Computed values

Calculations on BaFe2O4 in Cmc21 with Meep, on r2SCAN+U with the gap of HSE06 yield a polarization extinction ratio (PER) of the wire grid at 248 nm of 17.6 dB and a wire-grid transmission for the passed polarisation at 248 nm of 54 %.